Simulation summary

r2SCAN with HSE06 band edges gives a Be-site vacancy (VBe) in Be<sub>2</sub>GeSiAs<sub>4</sub> (I-4, #82) (Wyckoff site 2a, x = 0, y = 0, z = 0) (remark: further charges may be stable) a (2-/-) CTL above the VBM of 0.72 eV and a (2-/-) CTL below the CBM of 0.53 eV.
DFT-HSE06 gives N vacancy in Li2Mg2P3O9N (P213) (remark: further charges may be stable) a (+/3+) CTL above the VBM of 2.46 eV, a (+/3+) CTL below the CBM of 5.00 eV, a (-/+) CTL above the VBM of 4.78 eV, a (-/+) CTL below the CBM of 2.68 eV, a (3-/-) CTL above the VBM of 5.94 eV and a (3-/-) CTL below the CBM of 1.52 eV.
DFT-HSE06 gives the Ba self-interstitial (Ba<sub>i</sub>) in Ba<sub>3</sub>W<sub>2</sub>O<sub>9</sub> (R-3c, #167) (remark: further charges may be stable) a (0/2+) CTL above the VBM of 3.88 eV and a (0/2+) CTL below the CBM of 1.13 eV.
DD-RSH-CAM gives a Te-site vacancy (VTe) in Al<sub>2</sub>SiTe (I-42d, #122) a (0/2+) CTL above the VBM of 0.73 eV and a (0/2+) CTL below the CBM of 0.92 eV.
r2SCAN with HSE06 band edges gives a N dopant on an O site (NO) in AuOF (R-3, #148) a (-/0) CTL above the VBM of 2.58 eV and a (-/0) CTL below the CBM of 0.65 eV.
DFT-HSE06 predicts that a N dopant on a Te site (NTe) in Cd<sub>3</sub>TeS<sub>2</sub> (Fdd2, #43) (remark: further charges may be stable) has a (-/0) CTL above the VBM of 0.14 eV and a (-/0) CTL below the CBM of 1.53 eV.
r2SCAN with HSE06 band edges predicts that Ba on the Zr site (BaZr) in BaZrN<sub>2</sub> (P4/nmm, #129) has a (2-/-) CTL above the VBM of 1.40 eV and a (2-/-) CTL below the CBM of 0.67 eV.
DFT-HSE06 gives the O self-interstitial (O<sub>i</sub>) in RbLaW<sub>2</sub>O<sub>8</sub> (C2/m, #12) a (+/2+) CTL above the VBM of 0.52 eV, a (+/2+) CTL below the CBM of 4.67 eV, a (0/+) CTL above the VBM of 1.30 eV, a (0/+) CTL below the CBM of 3.90 eV, a (2-/0) CTL above the VBM of 3.07 eV and a (2-/0) CTL below the CBM of 2.13 eV.
r2SCAN+rVV10 with HSE06 band edges predicts that a Cr dopant on a Cu site (CrCu) in TlCuThSe<sub>3</sub> (Cmcm, #63) has a (+/2+) CTL above the VBM of 0.15 eV, a (+/2+) CTL below the CBM of 2.11 eV, a (0/+) CTL above the VBM of 0.72 eV, a (0/+) CTL below the CBM of 1.54 eV, a (-/0) CTL above the VBM of 2.19 eV and a (-/0) CTL below the CBM of 0.07 eV.
DFT-HSE06 predicts that Cd on Se's site in Mg2CdSe3 (Cc) (site 4a at 0.37 0.09 0.12) has a (3+/4+) CTL above the VBM of 0.02 eV, a (3+/4+) CTL below the CBM of 2.87 eV, a (2+/3+) CTL above the VBM of 0.12 eV, a (2+/3+) CTL below the CBM of 2.77 eV, a (+/2+) CTL above the VBM of 1.90 eV and a (+/2+) CTL below the CBM of 0.99 eV.
r2SCAN with HSE06 band edges gives a Ti dopant on an Al site (TiAl) in AlN (P4<sub>2</sub>/mnm, #136) a (0/+) CTL above the VBM of 3.69 eV and a (0/+) CTL below the CBM of 1.52 eV.
r2SCAN with HSE06 band edges predicts that a Si-site vacancy (VSi) in Ag<sub>2</sub>CdSiSe<sub>2</sub>S<sub>2</sub> (C2, #5) has a (+/2+) CTL above the VBM of 0.55 eV, a (+/2+) CTL below the CBM of 1.17 eV, a (2-/-) CTL above the VBM of 1.21 eV and a (2-/-) CTL below the CBM of 0.51 eV.
r2SCAN with HSE06 band edges gives a C dopant on an O site (CO) in Sc<sub>6</sub>TeO<sub>12</sub> (R-3, #148) (site (0.03, 0.19, 0.88), multiplicity 18, Wyckoff letter f) a (2-/-) CTL above the VBM of 3.55 eV and a (2-/-) CTL below the CBM of 1.85 eV.
r2SCAN with HSE06 band edges gives a Cl dopant on an O site (ClO) in Lu<sub>6</sub>Ge<sub>4</sub>O<sub>17</sub> (P2/c, #13) (Wyckoff position 4g (0.49, 0.42, 0.61)) a (-/+) CTL above the VBM of 4.14 eV.
r2SCAN with HSE06 band edges predicts that a Sn-site vacancy (VSn) in Ag<sub>2</sub>BeSnS<sub>4</sub> (I-4, #82) (remark: further charges may be stable) has a (+/2+) CTL above the VBM of 0.49 eV, a (+/2+) CTL below the CBM of 1.59 eV, a (-/+) CTL above the VBM of 1.11 eV, a (-/+) CTL below the CBM of 0.97 eV, a (2-/-) CTL above the VBM of 1.36 eV and a (2-/-) CTL below the CBM of 0.72 eV.
DFT-HSE06 predicts that a N dopant on a S site (NS) in Si<sub>2</sub>Se<sub>3</sub>S (Cm, #8) (remark: further charges may be stable) has a (-/0) CTL above the VBM of 0.88 eV and a (-/0) CTL below the CBM of 2.01 eV.
r2SCAN with HSE06 band edges gives an Al dopant on a C site (AlC) in Y<sub>4</sub>C<sub>7</sub> (P2<sub>1</sub>/c, #14) (Wyckoff 4e, x = 0.3, y = 0.65, z = 0.24) a (-/0) CTL above the VBM of 0.33 eV and a (-/0) CTL below the CBM of 0.85 eV.
DD-RSH-CAM predicts that Zr on the Hf site (ZrHf) in HfZr<sub>3</sub>O<sub>8</sub> (I-42m, #121) has a (0/2+) CTL above the VBM of 1.94 eV and a (0/2+) CTL below the CBM of 4.88 eV.
DFT-HSE06 predicts that a Hf-site vacancy (VHf) in HfSiO<sub>4</sub> (I4<sub>1</sub>/amd, #141) (remark: the host may rearrange around v_Hf(+1)) has a (0/+) CTL above the VBM of 0.96 eV and a (0/+) CTL below the CBM of 6.28 eV.
DFT-HSE06 predicts that an In-site vacancy (VIn) in bixbyite In<sub>2</sub>O<sub>3</sub> (Ia-3, #206) (Wyckoff position 24d at (0.28, 0, 0.25)) (remark: further charges may be stable) has a (+/2+) CTL above the VBM of 0.90 eV, a (+/2+) CTL below the CBM of 1.69 eV, a (0/+) CTL above the VBM of 1.31 eV, a (0/+) CTL below the CBM of 1.29 eV, a (-/0) CTL above the VBM of 2.04 eV and a (-/0) CTL below the CBM of 0.55 eV.
DFT-r2SCAN predicts that the B-F pair (B<sub>Ga</sub>–F<sub>i</sub>) in wurtzite GaN (P6<sub>3</sub>mc, #186) (remark: B_Ga–F_i(+1) can rearrange into a lower defect; B_Ga–F_i can rearrange into a lower defect; the host may rearrange around B_Ga–F_i(+1)) has a (0/+) CTL above the VBM of 0.36 eV.
DFT-HSE06 predicts that a N dopant on an O site (NO) in InSiO<sub>3</sub> (P-31m, #162) has a (-/0) CTL above the VBM of 2.03 eV and a (-/0) CTL below the CBM of 2.32 eV.
r2SCAN with HSE06 band edges gives the Cu self-interstitial (Cu<sub>i</sub>) in monoclinic Cu<sub>2</sub>GeS<sub>3</sub> (Cc, #9) (remark: further charges may be stable) a (-/+) CTL above the VBM of 1.18 eV and a (-/+) CTL below the CBM of 0.02 eV.
DD-RSH-CAM gives a K dopant on a Ba site (KBa) in Ba<sub>3</sub>SnTeS<sub>4</sub> (Cmcm, #63) (site (0, 0.35, 0.02), multiplicity 8, Wyckoff letter f) (remark: further charges may be stable) a (-/0) CTL above the VBM of 0.73 eV and a (-/0) CTL below the CBM of 2.64 eV.
DFT-HSE06 predicts that a F dopant on an O site (FO) in thortveitite-type Lu<sub>2</sub>Si<sub>2</sub>O<sub>7</sub> (crystallographic site 2c, frac. coords. [0, 0, 0.5]) has a (-/+) CTL above the VBM of 5.14 eV and a (-/+) CTL below the CBM of 1.40 eV.
DFT-HSE06 predicts that Se on the Zn site (SeZn) in HgZn<sub>2</sub>Se<sub>3</sub> (Cc, #9) (Wyckoff site 4a, x = 0.0, y = 0.42, z = 0.0) has a (+/2+) CTL above the VBM of 0.21 eV, a (+/2+) CTL below the CBM of 1.23 eV, a (0/+) CTL above the VBM of 0.51 eV and a (0/+) CTL below the CBM of 0.93 eV.
DFT-HSE06 gives the C-O pair (CS–OS) in 2H-MoS<sub>2</sub> (P6<sub>3</sub>/mmc, #194) (remark: C_S–O_S(0) has its parts in two layers; C_S–O_S(-1) has its parts in two layers) a (-/0) CTL above the VBM of 0.66 eV and a (-/0) CTL below the CBM of 0.77 eV.
DFT-HSE06 gives an In-site vacancy (VIn) in SrLaInO<sub>4</sub> (Pca2<sub>1</sub>, #29) a (-/+) CTL above the VBM of 1.23 eV, a (-/+) CTL below the CBM of 3.08 eV, a (3-/-) CTL above the VBM of 1.40 eV and a (3-/-) CTL below the CBM of 2.91 eV.
r2SCAN with HSE06 band edges gives a Si dopant on a Ga site (SiGa) in Lu<sub>3</sub>Ga<sub>5</sub>O<sub>12</sub> garnet (Wyckoff position 24d at (0.38, 0, 0.25)) a (0/+) CTL above the VBM of 5.18 eV and a (0/+) CTL below the CBM of 0.02 eV.
DFT-HSE06 predicts that the Hf-Zr pair (HfAl–ZrAl) in alpha-Al<sub>2</sub>O<sub>3</sub> has a (2-/-) CTL above the VBM of 7.80 eV and a (2-/-) CTL below the CBM of 0.31 eV.
r2SCAN+rVV10 with HSE06 band edges predicts that a Cl dopant on an O site (ClO) in GeO (Pca2<sub>1</sub>, #29) (remark: further charges may be stable) has a (-/+) CTL above the VBM of 1.61 eV and a (-/+) CTL below the CBM of 1.11 eV.
PBE0 gives the Mg-Ta pair (MgHf–TaHf) in HfO<sub>2</sub> (Pca2<sub>1</sub>, #29) (remark: the host may rearrange around Mg_Hf–Ta_Hf(+2); the host may rearrange around Mg_Hf–Ta_Hf(+1); a lower state of Mg_Hf–Ta_Hf(+2) may be missing) a (+/2+) CTL above the VBM of 1.00 eV.